Simulation summary

formula & symmetry & theory & remark & total magnetic moment [μB/formula unit] \\
\hline
Hf6TlBi & Fm-3m & DFT (r2SCAN) & - & 0.00 \\
CsRbIn2S4 & C2/c & DFT (r2SCAN) & - & 0.00 \\
tetragonal ZnPd₁₂Hf₃ & P4/mmm, no. 123 & DFT (r2SCAN) & - & 0.00 \\
SrMgIn2O5 & C2/m & DFT (r2SCAN) & - & 0.00 \\
monoclinic NbTi₅C₅ & C2/m, no. 12 & DFT (r2SCAN) & - & 0.00 \\
monoclinic Co₂LiCl₆ & C2/c, no. 15 & r2SCAN+U+rVV10 & - & 0.00 \\
monoclinic Ga₂AlMn₆B₆ & C2/m, no. 12 & DFT (r2SCAN) & doubtful: the cells may be in different spin or electronic states, so their differences needn't come from the stated change; another spin order may be lower & 12.73 \\
rhombohedral W₃Ti₄Hf & R3̄m, no. 166 & DFT (r2SCAN) & the magnetic order is undecided & 1.22 \\
orthorhombic La₄SbO₄Cl & Cmmm, no. 65 & DFT (r2SCAN) & - & 0.00 \\
trigonal BeCo₂Si₂ & P3̄m1, no. 164 & DFT (r2SCAN) & - & 0.00 \\
trigonal Ta₂BO₂ & P3̄m1, no. 164 & r2SCAN+rVV10 & - & 0.00 \\
Au6AlSi & C2 & DFT (r2SCAN) & - & 0.00 \\
cubic ScBiBa₂O₆ & Fm3̄m, no. 225 & r2SCAN+rVV10 & - & 0.00 \\
tetragonal VTiCu₆Se₈ & P4̄m2, no. 115 & DFT (r2SCAN) & - & 0.00 \\
rhombohedral Zn₇HgCs₂₈P₁₄ & R3, no. 146 & hybrid DFT (HSE06) & - & 0.00 \\
monoclinic FeCa₂SbO₆ & P2₁/m, no. 11 & DFT (r2SCAN) & - & 0.00 \\